Calculated properties

r²SCAN gives Zn₃Pt₂NiHf₃ [P6̄2m, #189] a Hf-5d N(E_F) per eV per Hf atom of 0.91, a Ni-3d N(E_F) per eV per Ni atom of 0.43, a Pt-5d N(E_F) per eV per Pt atom of 0.15 and a Zn-3d N(E_F) per eV per Zn atom of 0.013.
r²SCAN gives Ru₂NiSrO₈ [C2/m, #12] an average nickel spin moment with its induced spin polarisation included of 1.56 μ_B and an average ruthenium spin moment with its induced spin polarisation included of 1.76 μ_B.
r²SCAN gives GaZn₂Ca₈ [Cm, #8] a ΔE_f of -0.12 eV atom⁻¹.
r2SCAN shifted to the HSE06 gap gives K3PaV2S6 [C2/m] a computed absorption onset relative to the band gap of 0.02 eV, a direct absorption onset at α = 10 μm⁻¹ of 2.66 eV, a coefficient of direct absorption for 589 nm light of 0.00 per μm and a theoretical maximum power conversion efficiency of a 0.5 μm thick solar cell from direct absorption of 12.4 %.
r2SCAN+U gives TiLiO₂ [Fddd, #70] a V_zz at the Li nucleus of 0.137 ×10²¹ V/m², an asymmetry parameter of the electric field gradient at Li of 0.17, a Li NQCC (absolute value) of 0.132 MHz, a Li NQR frequency ν_NQR (highest line) of 0.067 MHz, a V_zz at the Ti nucleus of 6.96 ×10²¹ V/m² and an asymmetry parameter of the electric field gradient at Ti of 0.39.
r2SCAN + SOC predicts that electron transport in Ti₄AlN₃ [P6₃/mmc, #194] (remark: The undoped crystal's own electrons and holes change the coefficient by 10 μV/K or more up to 10²¹ per cm³ at 300 K, up to 10²¹ at 600 K and up to 10²¹ at 900 K, and the second set's often at heavier doping and lower temperature too. Those values hang on the overlap, and on giving electrons and holes the same relaxation time. r2SCAN can close a real gap. HSE06 gives these bands no gap) has a Seebeck coefficient α for a doping density of 1e+20/cm³ at 300 K of -11 uV/K and a Seebeck coefficient α for a doping density of 1e+21/cm³ at 300 K of -41 uV/K.
r2SCAN with HSE06 band edges gives a missing germanium atom (VGe) in AlGeP [P3m1, #156] (1c position, (x, y, z) = (2/3, 1/3, 0.65)) (remark: further charges may be stable) a ZPL (h⁺ capture at q = -1) of 0.75 eV, an E_rel (h⁺ capture at q = -1) of 0.20 eV, a ⟨ħω⟩ (h⁺ capture, initial q = -1) of 23 meV, a lower bound on the Huang–Rhys factor S for hole capture in charge state -1 of 8.4, a classical hole capture barrier from the configuration coordinate diagram (initial charge -1) of 0.38 eV and an emission maximum assuming radiative hole capture by a center of charge -1 of 0.55 eV.
r²SCAN predicts that CrPSe [P2₁3, #198] has an effective density of states for holes at T = 300 K of 4.8e+19 cm⁻³, a spacing between the uppermost valence band and the next one of like spin of 0.05 eV and a magnitude of the VBM offset between spin channels of 0.17 eV.
r²SCAN gives Hf₅ScN₃ [C2/m, #12] a V_zz at the Sc nucleus of 3.76 ×10²¹ V/m², an asymmetry parameter of the electric field gradient at Sc of 0.47, a Sc NQCC (absolute value) of 20.0 MHz and a Sc NQR frequency ν_NQR (highest line) of 4.19 MHz.
r²SCAN gives Sn₄GaIn [Immm, #71] a number of electrons in occupied 5s states per In atom of 1.5, an indium 5s band centre (filled states only, Fermi level at zero) of -4.21 eV, a number of electrons in occupied 5p states per In atom of 1.5, an indium 5p band centre (filled states only, Fermi level at zero) of -4.47 eV, a number of electrons in occupied 4s states per Ga atom of 1.6 and a gallium 4s band centre (filled states only, Fermi level at zero) of -4.81 eV.
r²SCAN gives OsCrKO₆ [P312, #149] a compression modulus of 56 GPa.
r2SCAN+rVV10 gives Sn₂Hf₅ [Ibam, #72] a ρ of 12.27 g/cm3, a decomposition energy ΔE_d (compound minus competing phases) of 87 meV/atom, a crystal binding energy relative to isolated atoms of 6.04 eV atom⁻¹ and a total density of states (TDOS) at E_F of 0.76 per eV per atom.
r²SCAN predicts that Nb₂Zr₂Sr₃O₁₂ [R3̄m, #166] has a V/N of 14.0 Å3/atom.
GGA-PBEsol predicts that Nb₃K₂Se₆ [P6₃/mcm, #193] has a V/N of 23.7 Å3/atom.
r²SCAN predicts that the inner-shell 2p electrons of Ni atoms in CuAu-type PtNi (reference: NiAl, in space group 221) has a Fermi-level-referenced binding energy (BE) of 851.80 eV, a core-level shift of -1.00 eV, a core-level binding energy shift due to initial-state effects of -0.09 eV and a core-level shift due to final-state effects of -0.91 eV.
SevenNet-l3i5 (machine-learned potential) gives TiCo3Al5 [Imm2] (remark: doubtful: it relaxed to a cell whose proportions differ from the given one's by over 8%) a ΔE_f of -0.34 eV atom⁻¹.